formula, symmetry, system, theory, remark, result
ScMgPdZn, "F-43m, #216", -, DFT-r2SCAN, -, interband contribution to ε2 at 3 eV 8.1; interband contribution to ε2 at 5 eV 8.6
Hf4S3Se3Te2, P1, "neutral S vacancy (site 3 of 3), 24-atom cell", r2SCAN+D3(BJ), -, average DOS within approximately ±0.4 eV of the Fermi level 0.303 states/eV per atom
wurtzite AlN, P63mc, interstitial H next to interstitial N, DFT-HSE06, H_i–N_i(-4) may not be converged, metastable (-4/-3) CTL above the VBM 4.53 eV; metastable (-4/-3) CTL below the CBM 1.06 eV
Sr3Mg2Al4(010), "C2/m, #12", film thickness 4.8 Å, optB88-vdW, -, average DOS within approximately ±0.2 eV of the Fermi level 0.533 states/eV per atom
LuPbH, "P-6m2, #187", -, DFT-r2SCAN, -, volume-normalized absorption cross section of a small nanosphere in water (400–700 nm) 12 μm²/μm³; volume-normalized absorption cross section of a small nanosphere in water (700–1350 nm) 7.6 μm²/μm³
perovskite-type CeRh3B, -, -, DFT-r2SCAN, -, Vzz at the Ce nucleus 0.00 ×10²¹ V/m²; Vzz at the Rh nucleus -7.71 ×10²¹ V/m²; asymmetry parameter η of the Rh EFG tensor 0.00; Vzz at the B nucleus 0.00 ×10²¹ V/m²
BiSb7Te12, C2/m, interstitial Bi, DFT-HSE06, further charges may be stable, (+2/+3) CTL above the VBM 0.48 eV; (+2/+3) CTL below the CBM 0.00 eV; (+1/+2) CTL above the VBM 0.48 eV; (+1/+2) CTL below the CBM 0.00 eV; (0/+1) CTL above the VBM 0.48 eV; (0/+1) CTL below the CBM 0.00 eV
P4/nmm PrOCl(001) on F-43m InSb(100), -, -, r2SCAN+rVV10 with HSE06 band edges, 4f levels left out, Ev(PrOCl) - Ev(InSb) -3.96 eV; Ec(PrOCl) - Ec(InSb) 1.84 eV
ordered In0.5Ga0.5N, "Pmc2_1, #26", Va_Ga center, DFT-HSE06, -, (+2/+3) CTL above the VBM 0.21 eV; (+2/+3) CTL below the CBM 1.38 eV; (+1/+2) CTL above the VBM 0.64 eV; (+1/+2) CTL below the CBM 0.94 eV; (0/+1) CTL above the VBM 1.57 eV; (0/+1) CTL below the CBM 0.01 eV
ordered Cr2Se1.5S1.5, "R3, #146", -, DFT-r2SCAN, -, bulk modulus B0 67 GPa
NbH2–AlN(0001) interface, -, -, DFT-r2SCAN, -, energy per unit interface area 1.23 J/m^2
ordered Cs0.75Rb0.25F2, "Immm, #71", -, HISS+SOC, -, average DOS within approximately ±0.4 eV of the Fermi level 0.453 states/eV per atom; excess enthalpy over a mechanical mixture of I4/mmm CsF2 and I4/mmm RbF2 3.551 meV atom⁻¹